Calculations on Al1 Ni3 Si2 [P-3m1, #164] with DFT-r2SCAN yield an interband ε2 (0.5 eV) of 11, an interband ε2 (0.75 eV) of 7.4, an interband ε2 (1 eV) of 12, an interband ε2 (1.25 eV) of 20, an interband ε2 (1.5 eV) of 28 and an interband ε2 (2 eV) of 20.
Calculations on orthorhombic caesium permanganate with DFT-PBEsol yield a computed smallest direct gap of 2.251 eV.
Calculations on Al5 P1 Sb4 [R3m, #160] with PET-OMat-S (machine-learned potential) yield a volume of 28.2 Å³/atom.
Calculations on Si4H8N2S2 [C2/c] (-1% biaxial strain in the (100) plane) with r2SCAN+rVV10 yield a lattice constant a of 14.95 Å, a lattice constant b of 4.710 Å, a lattice constant c of 12.58 Å, a density of 1.625 g/cm³, a mean distance to the nearest neighbour of 1.562 Å and a shortest distance from N to its first shell of neighbours of 1.468 Å.